Computed values

Formula; Space group; Method; Remark; Result
AlLu3O6; R-3, No. 148; HSE06; -; total spin moment per formula unit 0.00 μB
H4Pb2CuO4I2; P4mm, No. 99; SCAN; another spin order may be lower; total magnetic moment per formula unit 1.00 μB
Au2Ba8P; C2/m, No. 12; r2SCAN; -; net moment per formula unit 1.01 μB
Cu5Cr; Cmmm, No. 65; SOGGA; not the ground state; magnetic moment 3.65 μB/formula unit
Pa2Ru4ZnSn; P4/mmm; r2SCAN; -; net moment 0.00 μB/formula unit
MnMg2I6; P-31m, No. 162; PBEsol+SOC; other calculations of this phase find no net moment; total magnetic moment per formula unit 4.99 μB
VAgTeO6; P-31c, No. 163; r2SCAN+U; -; magnetic moment 0.00 μB/formula unit
Rh5Mg; Cm, No. 8; r2SCAN; -; magnetic moment 0.63 μB/formula unit
GaRh7; Fm-3m, No. 225; r2SCAN; -; magnetic moment 0.00 μB per formula unit
GaInHg2; I-42d, No. 122; r2SCAN+rVV10; -; total spin moment 0.00 μB/formula unit
RuSrNO2; P4/mmm, No. 123; PBEsol; -; total spin moment 0.43 μB/formula unit
BiAgTe2; P2_12_12_1, No. 19; r2SCAN+rVV10; -; magnetic moment per formula unit 0.00 μB
GaNi2Lu2Ge3; Immm, No. 71; r2SCAN; -; net magnetic moment 0.00 μB/formula unit
TaSc4N5; P6_3/mmc, No. 194; r2SCAN; -; net moment 0.00 μB/formula unit
U2TiC2; C2/m; r2SCAN; the magnetic order is undecided; total magnetic moment per formula unit 0.00 μB
inverse Heusler GaNiMn2; F-43m, No. 216; r2SCAN+rVV10; -; net magnetic moment 8.70 μB per formula unit
NbTiLuO6; Cm, No. 8; HSE06; -; magnetic moment per formula unit 0.00 μB
MnFe; Pm-3m, No. 221; BEEF-vdW; other calculations of this phase find no net moment; total spin moment 3.23 μB per formula unit
InSc3LaN5; R3m, No. 160; r2SCAN; -; total magnetic moment 0.00 μB/formula unit
OsCaO4; I4_1/a, No. 88; HSE06; -; total spin moment 0.00 μB/formula unit
TiCuNa2O4; C2/c, No. 15; r2SCAN+U; -; magnetic moment per formula unit 0.00 μB
LaCu5; Cmcm; r2SCAN; -; magnetic moment 0.00 μB per formula unit
VTaO4; Cmmm, No. 65; r2SCAN+U; -; total magnetic moment 0.00 μB per formula unit
Cu16FeMo7O32; P1; r2SCAN; -; magnetic moment 2.00 μB per formula unit
ReBaF6; R-3, No. 148; vdW-DF; other calculations of this phase find no net moment; net moment per formula unit 3.00 μB
AuLaOSe; Cmme, No. 67; r2SCAN; -; total magnetic moment per formula unit 0.00 μB
VS2; Fd-3m, No. 227; MS-PBEl; another spin order may be lower; net magnetic moment 1.00 μB per formula unit
IrTaSi; P-62m, No. 189; r2SCAN; -; total spin moment 0.00 μB per formula unit
NaCaNi4As4; P4/mmm; r2SCAN+rVV10; -; total magnetic moment 0.00 μB per formula unit
CsNaMnO2; Cccm; PBE+U; -; magnetic moment 0.00 μB/formula unit
RhCo3; Pm-3m, No. 221; r2SCAN; -; total magnetic moment 6.9 μB per formula unit
Ba3Sb2O8; R-3m; r2SCAN; -; magnetic moment 0.00 μB per formula unit